Computed values

1. indium(II) sulfide (InS) (space group No. 63): PBEsol conventional cell volume (Z = 4) 174.8 Å³
2. Ba₃Ge₃I₂ (space group No. 12): r²SCAN+rVV10 cell volume V (Z = 4) 1159 Å³, volume per atom 36.23 Å³
3. NaBaAs (space group No. 187): PBEsol cell volume (3 atoms) 90.56 Å³, volume per atom 30.19 Å³
4. CoTeS (space group No. 31): MACE-MPA-0 (machine-learned potential) unit cell volume (Z = 2) 105.0 Å³, volume per atom 17.49 Å³
5. AlTiReO₆ (space group No. 65): r²SCAN+U unit-cell volume (36 atoms) 361.1 Å³
6. KPt₆TlB₂ (space group No. 191): r²SCAN+rVV10 unit-cell volume (Z = 1) 156.3 Å³
7. LiNiCo₂O₄ (space group No. 74): r²SCAN+U volume of the unit cell (Z = 4) 289.6 Å³
8. Ni₂Cu₃Au₄ (space group No. 139): r2SCAN unit cell volume 251.8 Å³, number of atoms in the cell 18, volume per atom 13.99 Å³
9. AlInO₃ (space group No. 161): PBEsol conventional cell volume (hexagonal axes) 306.4 Å³, number of formula units Z 6
10. CsAg₂Se₂ (space group No. 139): r2SCAN cell volume V (10 atoms) 280.6 Å³
11. Cr₂AlN (space group No. 194): PET-OMat-S (machine-learned potential) unit cell volume (Z = 2) 88.28 Å³, volume per atom 11.04 Å³
12. full-Heusler FeNi₂Si: SevenNet-l3i5 (machine-learned potential) conventional cell volume 183.7 Å³, number of formula units Z 4
13. Mg₂BeO₃ (space group No. 9): MACE-MPA-0 (machine-learned potential) cell volume V (Z = 4) 247.1 Å³, volume per atom 10.30 Å³
14. Sr2CuPbTe4 (space group P2/m): PET-OMat-S (machine-learned potential) unit cell volume (Z = 1) 274.6 Å³
15. spinel copper cobaltite: PBE unit cell volume 536.2 Å³, number of formula units Z 8
16. Sb₂CrO₂S₃ (space group No. 139): HSE06 unit-cell volume (Z = 2) 253.1 Å³
17. Ni₃In₂Sn₃ (space group No. 166): r²SCAN+rVV10 unit cell volume (hexagonal axes) 449.1 Å³, number of formula units Z 3
18. Re₂CoZn (space group No. 99): PBEsol volume of the unit cell 52.49 Å³, number of atoms in the cell 4, volume per atom 13.12 Å³
19. RbZnAlP₂ (space group No. 119): r2SCAN unit-cell volume (Z = 2) 229.5 Å³
20. ZrTe₂Br₂ (space group No. 12): HSE06+D3 unit cell volume (Z = 4) 573.6 Å³
21. HfCuPO (space group P4/nmm): HSE06 volume of the unit cell (Z = 2) 104.2 Å³
22. titanium(III) nitride (TiN): PET-MAD-S 1.6 (machine-learned potential) cell volume (8 atoms) 76.30 Å³
23. Li₄Cr₂RuO₇ (space group No. 1): r²SCAN+rVV10 conventional cell volume (14 atoms) 119.3 Å³
24. Ba₂O₂Te (space group No. 12): HSE06 unit cell volume (10 atoms) 261.8 Å³
25. Ge (space group Ia-3): PBEsol cell volume (16 atoms) 333.8 Å³, volume per atom 20.86 Å³
26. Ti₆AlGaC (space group No. 216): r2SCAN cell volume V 552.9 Å³, number of formula units Z 4
27. ScNiP (space group No. 216): LDA unit cell volume (12 atoms) 172.2 Å³, volume per atom 14.35 Å³
28. Nb₂RuMo (space group No. 12): SG4 cell volume 126.5 Å³, number of formula units Z 2
29. CaNiGe (space group No. 62): r2SCAN cell volume V 213.7 Å³, number of atoms in the cell 12, volume per atom 17.81 Å³
30. CsSnH₂Br (space group No. 8): PBEsol unit-cell volume (Z = 2) 280.8 Å³
31. CaPt₆B₃ (space group No. 187): r2SCAN cell volume 155.9 Å³, number of atoms in the cell 10, volume per atom 15.59 Å³
32. Sr₃CdGa₈(SeO₃)₁₆ (space group No. 1): HSE06 volume of the unit cell (Z = 1) 1051 Å³, volume per atom 13.83 Å³